DFT results

We ran PET-OMat-S (machine-learned potential) on Ti₂CuGe (space group P4/mmm) (biaxial ε∥ = -1%, (001) plane) and found that its lowest zone-centre optic mode frequency (negative when imaginary) is 129.5 cm-1. We ran HSE on GaAl₃Sb₃As (space group Pmm2) (biaxial ε∥ = +1.5%, (100) plane) and found that its lowest zone-centre optic mode frequency (negative when imaginary) is 66.21 cm-1.